Calculated properties

compound; symmetry; functional; result
Ti5MoPt2; I4/mmm, No. 139; DFT (r2SCAN); "N_3d(E_F) of Ti in states/(eV·Ti atom) 0.64; N_4d(E_F) of Mo in states/(eV·Mo atom) 0.32; N_5d(E_F) of Pt in states/(eV·Pt atom) 0.20"
La2Rh2Pd; Immm, No. 71; DFT (r2SCAN); "n(La 5d) per atom summed over filled states 2.1; barycentre of the filled part of the La 5d band referenced to the Fermi energy -2.45 eV; n(La 4f) per atom summed over filled states 0.2; barycentre of the filled part of the La 4f band referenced to the Fermi energy -1.93 eV; n(Rh 4d) per atom summed over filled states 8.3; barycentre of the filled part of the Rh 4d band referenced to the Fermi energy -2.21 eV"